First-principles data

Cs2Li2ZnF6 [R-3m] by DFT (r2SCAN) → valence-band separation E_v1 − E_v2 0.00 eV
CsSrZnCl5 [C2/c] by r2SCAN+rVV10 → valence-band separation E_v1 − E_v2 0.00 eV
GaPSe2S2 [C2] by r2SCAN+rVV10 → valence-band separation E_v1 − E_v2 0.59 eV
orthorhombic Ca2Se4Sn [Pbam, No. 55] by r2SCAN+rVV10 → valence-band separation E_v1 − E_v2 0.00 eV